Computed values

r2SCAN+rVV10 gives Rb₂CaSe₂ (Ibam) a volume of 37.7 Å3/atom.